When La₃U₂O₁₀ (lanthanum uranium oxide) (P1, #1) is calculated with r2SCAN+U, the spontaneous magnetization is 0.055 T.
When La₆Sn₂Ge (lanthanum tin germanide) (Amm2, #38) is calculated with r2SCAN, the TCW is 41 K.
We ran r2SCAN on a (110)-oriented surface of BaSrPb₂O₆ (barium strontium lead oxide) (Fm-3m, #225) and found that its specific surface energy is 0.78 J m-2.
We ran r2SCAN+rVV10 on KPbScBr₆ (potassium lead scandium bromide) (P-31c, #163) and found that its magnitude of the Br quadrupole coupling constant is 96.0 MHz and its highest-frequency Br NQR line is 49.2 MHz.
When Nb₂AuC (niobium gold carbide) (R-3m, #166) is calculated with r2SCAN, the CIELAB lightness is 75, the CIELAB a* (+ red, − green) is -1, the b* is -2 and the C*ab is 2.
We ran PBEsol on Y₂SiTe (P4/mmm, #123) and found that its mean density of states in a window of roughly ±0.2 eV centred on EF is 0.264 states/eV per atom, its mean Fermi velocity ⟨vF⟩ is 5.018 10⁵ m/s, its isotropic shear modulus μ (Hill approximation) is 36.84 GPa, its isotropic Young's modulus in the Voigt–Reuss–Hill (VRH) scheme is 94.27 GPa, its elastic tensor component C11 is 112.2 GPa and its elastic tensor component C12 is 81.74 GPa.
We ran r2SCAN on BaSrZrTaO₆ (P4₂/mmc, #131) and found that its mass per unit volume is 7.047 g/cm^3, its mean nearest-neighbour (NN) spacing is 2.200 angstrom, its unit-cell parameter a is 5.825 angstrom and its unit-cell edge length c is 8.238 angstrom.
When the (103) surface of ThRu2Ge2 (I4/mmm) is calculated with r2SCAN+rVV10, the specific surface energy is 1.81 J m-2.
When TaVGe (tantalum vanadium germanide) (Pnma, #62) is calculated with r2SCAN, the enthalpy of formation is -0.47 eV/atom.
When Pd₈PtZn₂ intermetallic (C2/m, #12) is calculated with r2SCAN, the bare Drude plasma energy is 3.60 eV, the smallest eigenvalue of the unscreened plasma frequency tensor is 3.14 eV, the −ε′/ε″ (633 nm) is 0.59, the total solar absorptance of an opaque surface is 30 %, the VLT (10 nm film) is 21 % and the hyperbolic bandwidth is 0.00 eV.
When BiSb3S2Se2Te2 (Pm) (-2.4% uniaxial strain along [100]) is calculated with HSE06+D3, the d_max from Se to its first coordination shell is 3.048 angstrom and the average transverse strain is 0.753 %.
When Nb₃Mn₂Co₇ intermetallic (R-3m, #166) is calculated with r2SCAN, the mean atomic volume is 13.0 Å³ per atom.
When LaSc2 (P-3m1) is calculated with r2SCAN, the hyperbolic bandwidth is 0.00 eV and the average interband ε₂ between 800 and 2500 nm is 51.
When Tl₆SI₄ (P4/mnc, #128) is calculated with vdW-DF-cx, the enthalpy of formation is -0.55 eV/atom. In the lab, Tl6SI4 (P4/mnc) shows a formation enthalpy of -595.1 kJ/mol (298 K, EMF).
We ran r2SCAN+rVV10 on C₁₃H₁₃NO₃S (P-1, #2) and found that its E_above_hull is 222 meV per atom, its cohesive energy (E_coh) is 4.93 eV/atom and its mass per unit volume is 1.50 g/cm^3.
When chromium trihydride (R-3c, #167) is calculated with r2SCAN+rVV10, the maximum on-site magnetic moment is 2.17 μ_B, the spontaneous magnetization is 0.00 T and the FM stabilisation energy against the most favourable competing order is -171.6 meV per magnetic atom.
When TiGaB (titanium gallium boride) (P-6m2, #187) (biaxially strained by +0.5% in the (0001) plane) is calculated with OFR2, the calculated Eg is 0.00 eV.
We ran r2SCAN on Ba₅Pt₂Zn₅ intermetallic (C2/m, #12) and found that its plasma frequency ωp is 2.72 eV, its root-mean-square Fermi velocity is 3.62 ×10⁵ m/s, its product of electrical resistivity ρ and carrier mean free path λ is 26.2 ×10⁻¹⁶ Ω m², its ωp,min is 2.46 eV, its maximum plasma frequency is 2.85 eV and its figure of merit ρλ along the optimal transport axis is 23.6 ×10⁻¹⁶ Ω m².
We ran r2SCAN on a substitutional Ni impurity at the Fe site in iron(III) oxide (R-3c, #167) (site fraction 1/16) (remark: doubtful: the cells may be in different spin or electronic states, so their differences needn't come from the stated change) and found that its energy of substitution is -3.88 eV.
We ran r2SCAN with HSE06 band edges on the interface between crystalline ScZrC₂ and a-HfO₂, with 7 O/nm² at the interface (remark: a learned potential made the glass; doubtful) and found that its hole injection barrier is 3.285 eV.
We ran r2SCAN+rVV10 on TaO₂(101) deposited on ZnSnF₆(01-12), lattice match 2 (remark: this method failed a lab check: work of separation) and found that its work of separation per unit area is 2.89 J m-2.
We ran r2SCAN on YAgIn intermetallic (P-6m2, #187) and found that its bare Drude plasma energy is 4.80 eV, its smallest eigenvalue of the unscreened plasma frequency tensor is 3.93 eV, its lowest plasmon energy is 7.15 eV, its −ε′/ε″ (633 nm) is 0.24, its total solar absorptance of an opaque surface is 45 % and its VLT (10 nm film) is 38 %.
When P63/mmc CuS(0001) on Im-3m W(111) is calculated with r2SCAN+rVV10, the work of separation per unit area is 3.78 J m-2, the shortest nearest-neighbor distance across the interface is 2.22 angstrom and the ΔΦ (film relative to the substrate) is -0.332 eV.
We ran r2SCAN+rVV10 on Ir(110) deposited on GeSe(100) and found that its shortest nearest-neighbor distance across the interface is 2.40 angstrom and its dipole potential step across the interface is 0.84 eV.
We ran r2SCAN on Sr2Rh3CuZn4 (P-4m2) and found that its enthalpy of formation is -0.34 eV/atom.
We ran r2SCAN on Ti₅ZnGa₃ intermetallic (P6₃/mcm, #193) and found that its logarithmic volume derivative of the magnetic moment is 3.60 and its bulk modulus under hydrostatic loading is 123 GPa.
We ran QSGW with the vertex on zinc-blende beryllium oxide and found that its bandgap Eg (QSGW + vertex) is 10.79 eV and its minimum direct band gap from QSGW with vertex corrections is 11.56 eV. In experiments on BeO (P63mc), the band gap is 10.6 eV.
We ran r2SCAN on ZrTiCo2 (P4/mmm) and found that its imaginary dielectric function ε2 (interband only) at 3 eV is 23 and its imaginary dielectric function ε2 (interband only) at 5 eV is 9.3.
When Bi₃SbSeTe₅ (Pm, #6) (biaxially strained by -0.5% in the (001) plane) is calculated with r2SCAN+D3(BJ), the calculated direct band gap is 0.500 eV.
We ran r2SCAN on Ga₃AlPAs₃ (Pmm2, #25) (biaxially strained by -1.5% in the (001) plane) and found that its minimum optical phonon frequency ω_min at the Γ point (imaginary modes negative) is 72.00 cm⁻¹, its mean clamped-ion dielectric constant is 9.986 and its n_avg (long-wavelength limit, mean over directions) is 3.160.
When Mg₄Te₃Se (P-4m2, #115) (gap: G0W0, wavelength: 589, thickness: 10000) is calculated with r2SCAN with independent particles and G0W0's gap, at long wavelengths, the index of refraction n(λ → ∞) at the independent-particle level is 2.12 and the IPA birefringence Δn(0) in the static limit is 0.009.
When C₆H₁₀Ag₂I₂N₂S₂ (P-1, #2) is calculated with r2SCAN+rVV10, the m*_DOS (electrons) is 3.1 m_e, the effective density of states in the conduction band at 300 K is 1.4e+20 per cm³, the gap to the next-higher conduction band is 0.21 eV, the hole effective mass is 4.3 m_e, the effective hole mass for density of states calculations is 3.3 m_e and the valence-band effective DOS at 300 K is 1.5e+20 per cm³.